Simulation summary

r²SCAN gives ZrNbAl₂ (Pnma, orthorhombic) a mean atoms-in-molecules (AIM) charge on Zr of 1.19 e, a mean atoms-in-molecules (AIM) charge on Nb of -0.06 e and a mean atoms-in-molecules (AIM) charge on Al of -0.57 e.

r²SCAN predicts that Sc₈CuGa₂ (C2/m, monoclinic) has a mean atoms-in-molecules (AIM) charge on Sc of 1.08 e, a mean atoms-in-molecules (AIM) charge on Cu of -2.97 e and a mean atoms-in-molecules (AIM) charge on Ga of -2.70 e.